DFT results

Q: What does DFT (r2SCAN) give for Rh2Ga9 (Pc)?
A: The average Bader charge of Rh is -0.99 e and the average Bader charge of Ga is 0.22 e.

Task: estimate the MACE-MPA-0 (machine-learned potential) result for Sr2HgAsSb (Cmc21).
Answer: Hill-averaged shear modulus GH 16.15 GPa, Hill Young's modulus EH 41.77 GPa, Poisson's ratio (Voigt–Reuss–Hill average) 0.293, longitudinal sound speed in the polycrystalline material 3.017 km s⁻¹, transverse elastic wave velocity in the polycrystal 1.633 km s⁻¹ and Debye temperature (elastic) 172.0 K

Task: estimate the DFT (r2SCAN) result for tetragonal Nb₅AlP₂ (I4/mcm, #140).
Answer: bulk modulus K 191 GPa

Task: estimate the DFT (r2SCAN) result for L12 LuGa₃.
Answer: imaginary part of the interband dielectric function at 3 eV 15 and imaginary part of the interband dielectric function at 5 eV 6.8

Task: estimate the hybrid DFT (HSE06) result for the (110) surface of CsHg5Cl11 (C2/m) (ending in Cl over Hg (out of HgCl) and Cl, from the bulk band edges).
Answer: E_vac − E_CBM 4.17 eV

Task: estimate the TASK result for tetragonal AgAlSiTe₄ (I-4, #82) (remark: doubtful).
Answer: harmonic mean of the directional hole effective masses 0.380 m0

Q: What does DD-RSH-CAM give for the point defect Hᵢ in wolframite InTaO₄?
A: The trap level Et − Ev (0/+1) is 5.60 eV, the trap depth Ec − Et (0/+1) is 0.90 eV, the trap level Et − Ev (-1/0) is 6.04 eV and the trap depth Ec − Et (-1/0) is 0.46 eV.

Q: What does hybrid DFT (HSE06) give for monoclinic C₁₆H₁₄N₈S₂ (P2₁/c, #14)?
A: The calculated smallest valence-to-conduction band separation at the same k-point is 4.51 eV and the calculated SOC-corrected band gap is 4.46 eV.

Q: What does DFT (r2SCAN) give for tetragonal YPd₇Sb₂ (I4/mmm, #139)?
A: The Fermi-level density of states is 0.41 per eV per atom.

Task: estimate the r2SCAN+D4 result for tetragonal Sr₂In₂O₅ (I-42m, #121) (with the lattice vectors of Ba₂In₂O₅).
Answer: lowest zone-center optical phonon frequency (negative if imaginary) 37.72 cm^-1, average high-frequency dielectric constant 3.961, polarization-averaged long-wavelength refractive index 1.990 and optical anisotropy Δn (ne − no) -0.021

Q: What does DFT (r2SCAN) give for monoclinic RbCuPdS₅ (P2₁/m, #11)?
A: The electron density-of-states effective mass is 5.2 m0, the NC (300 K) is 2.9e+20 per cm³, the energy difference between the first and second conduction bands is 0.00 eV, the hole effective mass mh* is 1.3 m0, the mdh* is 2.7 m0 and the valence-band effective DOS at room temperature is 1.1e+20 per cm³.

Q: What does DFT (r2SCAN) give for a random alloy of Hf₀.₇₅Cr₀.₂₅N (Fm-3m, #225)?
A: The mixing enthalpy is 57.6 meV atom⁻¹, the alloy interaction parameter is 0.615 eV per shared site, the mass density is 12.07 g/cc and the excess volume relative to Vegard's law is 1.9 %.